Simulation summary

When cubic perovskite CsCdF3 [Pm-3m] (+2% biaxial strain in the (001) plane) is calculated with GGA-PBEsol (remark: doubtful), the hole conductivity effective mass (directional harmonic mean) is 0.938 m₀.
We ran GGA-PBEsol on CsCl-type caesium iodide (P = 2 GPa) and found that its hole conductivity effective mass (directional harmonic mean) is 0.798 m₀.
We ran GGA-PBE on SnSi4C5 [R3m] and found that its hole conductivity effective mass (directional harmonic mean) is 0.608 m₀.
When ordered Sc0.5In0.5N [#164] is calculated with GGA-PBE, the hole conductivity effective mass (directional harmonic mean) is 0.414 m₀.
In the lab, unstrained SiC (3C, F-43m) shows a hole mass of 0.45 m_e. We ran GGA-PBEsol on 3C-carborundum [#216] (+2% uniaxial deformation along [110]) and found that its hole conductivity effective mass (directional harmonic mean) is 0.489 m₀, its elastic strain energy is 5.315 meV atom⁻¹ and its uniaxial stress (tension positive) is 8.619 GPa.
We ran GGA-PBEsol on fluorite CdF2 [Fm-3m] (remark: doubtful) and found that its hole conductivity effective mass (directional harmonic mean) is 2.740 m₀.
When K5NaS3 [P-62m] is calculated with r²SCAN (remark: doubtful), the hole conductivity effective mass (directional harmonic mean) is 0.988 m₀.
We ran TASK on beryllium telluride (BeTe) [#216] and found that its hole conductivity effective mass (directional harmonic mean) is 0.285 m₀.